DFT results

[r2SCAN] Cd2OS (space group Cm) (remark: signs depend on the cell's orientation): piezoelectric matrix element d11 (strain-charge form) = 11.8 pC/N, piezoelectric matrix element d12 (strain-charge form) = -4.3 pC/N, piezoelectric matrix element d13 (strain-charge form) = -10.2 pC/N, piezoelectric matrix element d15 (strain-charge form) = 6.3 pC/N, piezoelectric matrix element d24 (strain-charge form) = -28.4 pC/N, piezoelectric matrix element d26 (strain-charge form) = -8.4 pC/N